MnFeGe [Pmmn, #59] (at p = 2 GPa) was studied in rev-vdW-DF2+SOC, where its density of states within about 0.2 eV of the Fermi energy equals 0.612 states/eV per atom, its highest spin magnetic moment among all atomic sites equals 2.793 μB and its maximum absolute site-resolved orbital moment m_orb equals 0.064 μB. A (001) slab of LaSn (~13 Å thick, outermost La replaced by Ba) was studied in HSEsol, where its density of states within about 0.2 eV of the Fermi energy equals 0.734 states/eV per atom. Within optB88-vdW, MgZrZn [P4/nmm, #129] (+3.6% (001) biaxial strain, out-of-plane dimension fixed) is found to have a density of states within about 0.2 eV of the Fermi energy of 0.701 states/eV per atom. Within sX-LDA, the (001) surface plane of ZrB12 (zirconium dodecaboride) [Fm-3m, #225] (3.7 Å thick film) is found to have a density of states within about 0.2 eV of the Fermi energy of 0.413 states/eV per atom.